DFT results

[r2SCAN+rVV10] LaMgInSe3 (Cmcm): effective mass of electrons along the crystallographic a axis = 0.39 m0, electron effective mass along c = 1.0 m0, me* along b = 1.5 m0
[DFT-r2SCAN] hafnium palladium silicide HfPd2Si2 (I4/mmm): imaginary part of the dielectric constant due to interband transitions at 0.5 eV = 46, imaginary part of the dielectric constant due to interband transitions at 0.75 eV = 20, imaginary part of the dielectric constant due to interband transitions at 1 eV = 16, imaginary part of the dielectric constant due to interband transitions at 1.25 eV = 12, imaginary part of the dielectric constant due to interband transitions at 1.5 eV = 13, imaginary part of the dielectric constant due to interband transitions at 2 eV = 16
[r2SCAN with HSE06 band edges] BaLa2O4 (Pnma), Ba vacancy: unpaired electron number in the q = +1 state = 1, unpaired electron number in the q = 0 state = 0.00, unpaired electron number in the q = -2 state = 0.00
[DFT-r2SCAN] Cu2GaBSe4 (I-4): stiffness coefficient c16 = -1.0 GPa
[DFT-r2SCAN] Sr2Rh4CuSn3 (P-4m2): total DOS at the Fermi energy calculated with SOC = 0.42 per eV per atom
[r2SCAN with HSE06 band edges] double perovskite calcium orthotellurate, hydrogen interstitial (H(i)), at the allowed chemical potentials that minimize its formation energy: formation energy in the +1 charge state with the Fermi level at the valence band maximum = -1.82 eV, formation energy in the 0 charge state with the Fermi level at the valence band maximum = 2.41 eV, formation energy in the -1 charge state with the Fermi level at the valence band maximum = 6.20 eV
[DFT-r2SCAN] titanium manganese iron silicide TiMnFeSi (F-43m): μ0M = 0.25 T, spin polarization P at the Fermi energy = -98 %
[r2SCAN+rVV10] MnNbSe4 (C2/m): magnetic moment at the Mn site = 3.64 μB, magnetic moment at the Nb site = 0.37 μB
[DFT-PBEsol] Au-In-Sn compound Au2InSn (Pmmn): formation energy from the elements = -0.23 eV atom⁻¹
[r2SCAN+rVV10] C14H15NO6 (P-1): hole mass along an axis tilted 19° from [011] = 25 m0
[DFT-PBEsol] Fe5Ag4Ni (Pmmm): cell volume per atom = 13.5 Å³ per atom
[r2SCAN+U] BaMn(PO4)2 (C2/m): me* along b = 9.6 m0, electron effective mass at 40° from the a axis = 14 m0
[DFT-r2SCAN] cadmium mercury oxide Cd5HgO6 (C2/m): a = 5.828 angstrom, length of lattice vector b = 10.07 angstrom, unit-cell parameter c = 5.826 angstrom, density = 8.860 g/cm3, average nearest-neighbor distance = 2.341 angstrom, lattice angle β of the conventional cell = 109.7 degrees
[r2SCAN+rVV10] K4Mg2OsTaO6F6 (P3m1): formation energy from the elements = -2.84 eV atom⁻¹
[GW (G₀W₀@HSE06)] Ga2BP3 (P3m1), uniaxial strain ∥ [0001]: -1.2%: calculated electronic band gap = 1.85 eV
[HSE06+D3] PdTe7O15 (P1): cell volume per atom = 14.3 Å³ per atom
[DFT-r2SCAN] Ca-Cu-Al compound CaCu6Al5 (Fddd): real permittivity ε′ at 633 nm = -5.6, ε″(633 nm) = 25
[DFT-r2SCAN] La2CeAu2Zn2Si4 (Immm): magnitude of the Zn quadrupole coupling constant = 10.9 MHz, highest Zn NQR frequency = 3.28 MHz
[DFT-r2SCAN] La-Cu-Pb compound LaCuPb (P63/mmc): maximum ρλ over the transport axes = 123 ×10⁻¹⁶ Ω m²
[DFT-r2SCAN] MnCoAl2 (P4/mmm): g(EF) = 0.33 per eV per atom
[DFT-r2SCAN] calcium manganese nitride Ca3MnN3 (Cmcm): average on-site force constant of Ca = 120 N/m, average on-site force constant of Mn = 442 N/m, average on-site force constant of N = 188 N/m
[r2SCAN+rVV10] cesium thallium niobium chloride CsTlNbCl6 (C2/c): cell volume per atom = 32.7 Å³ per atom
[DFT-r2SCAN] Zr3O (R-3c): imaginary part of the dielectric constant due to interband transitions at 0.5 eV = 39, imaginary part of the dielectric constant due to interband transitions at 0.75 eV = 41, imaginary part of the dielectric constant due to interband transitions at 1 eV = 37, imaginary part of the dielectric constant due to interband transitions at 1.25 eV = 31, imaginary part of the dielectric constant due to interband transitions at 1.5 eV = 26, imaginary part of the dielectric constant due to interband transitions at 2 eV = 22
[DFT-r2SCAN] Bi7Nb3O18 (P1): avg. Bader vol. (Bi) = 18.8 Å³, avg. Bader vol. (Nb) = 9.1 Å³, avg. Bader vol. (O) = 14.0 Å³